First-principles data

formula & symmetry & functional & remark & result \\
\hline
Zr4VMoC2N2 & Pmma & r²SCAN & - & cell volume V 262.6 Å³; number of formula units Z 2 \\
Al₂NiRu & P2₁ & SevenNet-l3i5 (machine-learned potential) & - & cell volume V 106.3 Å³; number of atoms in the cell 8 \\
HgGa2TeSe3 & P1 & r²SCAN+rVV10 & - & cell volume V (Z = 1) 190.0 Å³; volume per atom 27.15 Å³ \\
potassium zinc phosphate (KZnPO₄) & Pna2₁ & r²SCAN+rVV10 & - & cell volume V 396.2 Å³; number of atoms in the cell 28 \\
InCu₄Ge & P6̄m2 & PET-MAD-S 1.6 (machine-learned potential) & - & cell volume V 84.39 Å³; number of formula units Z 1 \\
CuCoCa₂O₄ & Cmmm & r²SCAN & doubtful & cell volume V (Z = 2) 190.3 Å³ \\
rock-salt indium monotelluride & - & HSE06 & - & cell volume V 240.9 Å³; number of formula units Z 4; volume per atom 30.12 Å³ \\
InScY₆N₈ & C2/m & r²SCAN & - & cell volume V 448.5 Å³; number of atoms in the cell 32 \\
C1b SnPtMn & - & BLYP & - & cell volume V 253.8 Å³; number of formula units Z 4 \\
CsRbPt & P63/mmc & r²SCAN+rVV10 & - & cell volume V 204.6 Å³; number of formula units Z 2; volume per atom 34.10 Å³ \\
face-centered cubic argon & - & rVV10 & - & cell volume V (4 atoms) 135.5 Å³ \\
1T-zirconium ditelluride & - & r²SCAN+D3(BJ) & - & cell volume V 92.14 Å³; number of formula units Z 1; volume per atom 30.71 Å³ \\